Calculated properties

crystal; space group; functional; plasma frequency [eV]; rms Fermi velocity [×10⁵ m/s]; resistivity times mean free path [×10⁻¹⁶ Ω m²]; lowest plasma frequency [eV]; highest plasma frequency [eV]; resistivity times mean free path along best axis [×10⁻¹⁶ Ω m²]
NbMo intermetallic; P4/nmm; r2SCAN meta-GGA; 7.95; 8.49; 7.00; 7.93; 8.01; 6.95